Calculated properties

[r2SCAN+U] CuCdF4 (copper cadmium fluoride) (I4/mcm, No. 140): volume of the unit cell = 292.1 Å³, number of atoms in the cell = 24
[GGA-PBEsol] rock-salt strontium telluride: volume of the unit cell = 289.3 Å³, number of formula units Z = 4
[r2SCAN+U] cobalt pyroarsenate (Co2As2O7) (P3, No. 143): volume of the unit cell (Z = 1) = 154.2 Å³
[GGA-PBEsol] K2Li2ThO4 (potassium lithium thorium oxide) (C2/m, No. 12): volume of the unit cell = 285.5 Å³, number of formula units Z = 2
[PET-OMat-S (machine-learned potential)] Ni4GeSi3 (Pm, No. 6): volume of the unit cell = 99.95 Å³, number of formula units Z = 1, volume per atom = 12.49 Å³
[PBEsol+U] tetragonal lanthanum oxyfluoride (P4/nmm, No. 129): volume of the unit cell (Z = 2) = 94.31 Å³, volume per atom = 15.72 Å³
[PET-MAD-S 1.6 (machine-learned potential)] MgCd3Se4 (P-43m): volume of the unit cell (8 atoms) = 225.1 Å³, volume per atom = 28.14 Å³
[r²SCAN] K4CdP2 (potassium cadmium phosphide) (R-3m, No. 166): volume of the unit cell (hexagonal axes, Z = 3) = 757.7 Å³, volume per atom = 36.08 Å³